Simulation summary

formula & space group & functional & result \\
\hline
Y$_{3}$Ir$_{2}$AuIn$_{3}$ & P-62m & PBEsol with spin–orbit coupling & bulk resistivity at room temperature 53.0 uOhm cm \\
NaLiNpSe$_{3}$ & P2$_{1}$/m & r2SCAN+rVV10 & E$_{coh}$ per atom 4.14 eV/atom; density 5.78 g/cc; formation energy with SOC -1.506 eV/atom \\